Experimental results

compound & method & Sommerfeld coefficient [mJ/(mol K²)] \\
\hline
Sc & experiment & 11 \\
In & experiment & 1.7 \\